MgPtIn (space group F-43m) | PBEsol | bulk modulus 93 GPa
tetragonal NaTlPo (space group P4/nmm, no. 129) | HSE06 | theoretical least direct gap 1.38 eV | theoretical band gap with spin-orbit coupling 0.65 eV | theoretical least direct gap with spin-orbit coupling 0.89 eV